Simulation summary

According to r2SCAN meta-GGA, LaNiCuAl₂ intermetallic [P4/nmm] has a spectral extent of optical hyperbolicity of 0.00 eV and an average imaginary part of the interband relative permittivity (800–2500 nm) of 37.